Compound, Symmetry, System, experimental value, Theory, Result
"Cu2ZnSnS4(001) with a TiO2(112) [I4_1/amd] overlayer, lattice match 3", -, -, "the interface of TiO2 with Cu2ZnSnS4: valence band offset = 2.1 eV (Cu2ZnSnS4's edge is the higher, film, UPS and XPS)", r²SCAN+rVV10 with HSE06 band edges, valence band step from the substrate to the film -2.69 eV; conduction band step from the substrate to the film -0.431 eV
CBrAs, #160, (0001) in-plane biaxial strain of -1.5%, -, TASK, theoretical smallest direct gap 4.018 eV